r²SCAN+rVV10 with HSE06 band edges run on silver magnesium aluminum telluride AgMg2AlTe4 (I-42m), vacant silver site (Va_Ag) (remark: further charges may be stable) finished: PL FWHM (300 K, electron capture, initial charge 0) = 0.35 eV
DFT (PBEsol) run on PdPt2As2 (R-3m), on the lattice of PdPt2Sb2 finished: minimum optical phonon frequency ω_min at the Γ point (imaginary modes negative) = -56.59 cm-1